First-principles data

AMSET (on r2SCAN's bands) run on spinel Al2CdO4 in Fd-3m, cubic finished: μn (photodiode) = 243.6 cm2/V·s, hole mobility in the photodiode = 26.5 cm2/V·s
AMSET (on HSE06's bands) run on LaSeI in Pmmn, wavelength: 193, thickness: 2000, diameter: 50, bias: 3, gap: HSE06, bands: hse06 finished: μn (photodiode) = 2.7 cm2/V·s, hole mobility in the photodiode = 15.0 cm2/V·s
AMSET (on r2SCAN's bands) run on HfTeO5 in C2/c, monoclinic finished: μn (photodiode) = 50.3 cm2/V·s, hole mobility in the photodiode = 8.2 cm2/V·s
AMSET (on r2SCAN's bands) run on YSbO4 in P-1, triclinic, wavelength: 193, thickness: 1000, diameter: 30, bias: 2, gap: HSE06, bands: semilocal finished: μn (photodiode) = 49.8 cm2/V·s, hole mobility in the photodiode = 1.5 cm2/V·s
a device simulation on DFT inputs run on Mg4CsSb2P in P4/mmm, tetragonal, wavelength: 355, thickness: 2000, diameter: 80, bias: 5, gap: HSE06, bands: semilocal, electron mobility: 200 (remark: with an input set by hand) finished: μn (photodiode) = 200.0 cm2/V·s
AMSET (on r2SCAN's bands) run on α-P3N5 in C2/c, wavelength: 248, thickness: 2000, diameter: 50, bias: 3, gap: HSE06, bands: semilocal, shift: -0.42 (remark: with an input set by hand) finished: μn (photodiode) = 26.3 cm2/V·s, hole mobility in the photodiode = 30.1 cm2/V·s